First-principles data

[DFT-PBE] Na₇Au in Fm3̄m: mean atomic volume = 30.5 Å3/atom
[DFT-PBEsol] ordered Sc₀.₂₅Al₀.₅Ga₀.₂₅N in R3̄m: D_calc = 5.008 g/cm³, ⟨d_NN⟩ = 2.082 Å, a-axis length = 2.979 Å, unit-cell parameter c = 29.07 Å, mean bond length between the Al site and its 6 nearest neighbours = 2.061 Å